Simulation summary

Ti10Sn6Si (P-31m) by r²SCAN → zz component of the Sn electric-field-gradient tensor in its principal axis system 11.3 ×10²¹ V/m², asymmetry parameter of the electric field gradient at Sn 0.88, zz component of the Si electric-field-gradient tensor in its principal axis system -1.11 ×10²¹ V/m², asymmetry parameter of the electric field gradient at Si 0.00
CaBiF5 (P2_1/c, no. 14) by r²SCAN → zz component of the Ca electric-field-gradient tensor in its principal axis system 1.87 ×10²¹ V/m², asymmetry parameter of the electric field gradient at Ca 0.15, Ca NQCC (absolute value) 1.84 MHz, highest-frequency Ca NQR line 0.394 MHz, zz component of the Bi electric-field-gradient tensor in its principal axis system -21.2 ×10²¹ V/m², asymmetry parameter of the electric field gradient at Bi 0.37
La2SiO4Te (Pbcm, no. 57) by r²SCAN → zz component of the Si electric-field-gradient tensor in its principal axis system 2.29 ×10²¹ V/m², asymmetry parameter of the electric field gradient at Si 0.11, zz component of the Te electric-field-gradient tensor in its principal axis system 5.05 ×10²¹ V/m², asymmetry parameter of the electric field gradient at Te 0.09
V4ZnC2As (P-6m2, no. 187) by r²SCAN → zz component of the As electric-field-gradient tensor in its principal axis system -10.3 ×10²¹ V/m², asymmetry parameter of the electric field gradient at As 0.00, As NQCC (absolute value) 77.3 MHz, highest-frequency As NQR line 38.7 MHz
Mn3AlC2 (P63/mmc) by r²SCAN → zz component of the Al electric-field-gradient tensor in its principal axis system -2.72 ×10²¹ V/m², asymmetry parameter of the electric field gradient at Al 0.00, Al NQCC (absolute value) 9.65 MHz, highest-frequency Al NQR line 2.89 MHz, zz component of the C electric-field-gradient tensor in its principal axis system 0.65 ×10²¹ V/m², asymmetry parameter of the electric field gradient at C 0.00
Na4In3GaS8 (R-3m, no. 166) by r²SCAN → zz component of the In electric-field-gradient tensor in its principal axis system 1.54 ×10²¹ V/m², asymmetry parameter of the electric field gradient at In 0.26, In NQCC (absolute value) 28.8 MHz, highest-frequency In NQR line 4.77 MHz, zz component of the Ga electric-field-gradient tensor in its principal axis system 0.45 ×10²¹ V/m², asymmetry parameter of the electric field gradient at Ga 0.00
lanthanum copper oxysulfide (P4/nmm, no. 129) by r²SCAN → zz component of the S electric-field-gradient tensor in its principal axis system -1.29 ×10²¹ V/m², asymmetry parameter of the electric field gradient at S 0.00, S NQCC (absolute value) 2.17 MHz, highest-frequency S NQR line 1.09 MHz
MnCo4Ga3 (Pmmm) by r²SCAN → zz component of the Mn electric-field-gradient tensor in its principal axis system -1.97 ×10²¹ V/m², asymmetry parameter of the electric field gradient at Mn 0.27, Mn NQCC (absolute value) 15.8 MHz, highest-frequency Mn NQR line 4.66 MHz
Ca2ZnRuO6 (C2/m, no. 12) by r²SCAN → zz component of the Ca electric-field-gradient tensor in its principal axis system -2.62 ×10²¹ V/m², asymmetry parameter of the electric field gradient at Ca 0.46, Ca NQCC (absolute value) 2.59 MHz, highest-frequency Ca NQR line 0.542 MHz, zz component of the Zn electric-field-gradient tensor in its principal axis system -0.94 ×10²¹ V/m², asymmetry parameter of the electric field gradient at Zn 0.62
KZn4(BO3)3 (P2/c) by r²SCAN → zz component of the K electric-field-gradient tensor in its principal axis system 3.10 ×10²¹ V/m², asymmetry parameter of the electric field gradient at K 0.36, K NQCC (absolute value) 4.52 MHz, highest-frequency K NQR line 2.31 MHz
RbK2InBr4 (P2/m, no. 10) by r2SCAN+rVV10 → zz component of the Rb electric-field-gradient tensor in its principal axis system -0.58 ×10²¹ V/m², asymmetry parameter of the electric field gradient at Rb 0.79, Rb NQCC (absolute value) 1.86 MHz, highest-frequency Rb NQR line 1.02 MHz, zz component of the In electric-field-gradient tensor in its principal axis system -0.55 ×10²¹ V/m², asymmetry parameter of the electric field gradient at In 0.01
Zn2I3Br (Pmm2, no. 25) by r2SCAN+rVV10 → zz component of the Br electric-field-gradient tensor in its principal axis system -26.7 ×10²¹ V/m², asymmetry parameter of the electric field gradient at Br 0.99, Br NQCC (absolute value) 199 MHz, highest-frequency Br NQR line 115 MHz